{"formula": "ZnHg3MgTe5", "sg": "R3m", "case": "under 6 GPa pressure", "xc": "DFT-HSE06", "calculated bandgap energy [eV]": 0.9}